DFT results

When non-crystalline B11C40H49 (ρ = 1.324 g/cm³) is calculated with r2SCAN+rVV10 (remark: a learned potential made the glass), the harmonic heat capacity (100 K) is 0.413 J/(g K), the harmonic heat capacity (150 K) is 0.637 J/(g K), the harmonic heat capacity (200 K) is 0.853 J/(g K), the harmonic heat capacity (250 K) is 1.07 J/(g K), the harmonic heat capacity (300 K) is 1.29 J/(g K) and the harmonic heat capacity (400 K) is 1.69 J/(g K).
We ran r2SCAN meta-GGA on AlPd5Pt6 (Immm, No. 71) and found that its permittivity at 633 nm (ε1) is -19 and its permittivity at 633 nm (ε2) is 22.
When Au6CdIn (Amm2, No. 38) is calculated with r2SCAN meta-GGA, the bulk modulus is 131 GPa.
We ran r2SCAN meta-GGA on MnN (I4/mmm) and found that its volume is 9.2 Å³ per atom.
When KNpSnCl6 (P-31c) is calculated with r2SCAN+U, the nearest neighbours (Np–Cl) is 2.77 Å, the nearest neighbours (Sn–Cl) is 2.84 Å and the nearest neighbours (K–Cl) is 3.17 Å.
We ran r2SCAN+rVV10 on BrFrI2Pb (P4/mmm, No. 123) and found that its hole mass (in the ab plane) is 0.15 m_e and its hole mass (along c) is 0.20 m_e.
When a neutral La interstitial (La_i) in AsLa2Se (R-3m, No. 166) (28-atom cell) is calculated with DFT (PBEsol), the density of states within about 0.4 eV of the Fermi level is 0.507 states/eV per atom.
When AgCmTe2 (P-421m, No. 113) is calculated with r2SCAN+rVV10, the hole mass (in the ab plane) is 0.57 m_e and the hole mass (along c) is 0.40 m_e.